Simulation summary

TlSnF<sub>3</sub> (thallium tin fluoride) in R3c, No. 161 by rev-vdW-DF2 → unit-cell volume (hexagonal axes) 606.6 Å³, number of atoms in the cell 30
SrCaGe in Pnma by r2SCAN → volume of the unit cell 366.2 Å³, number of atoms in the cell 12, volume per atom 30.52 Å³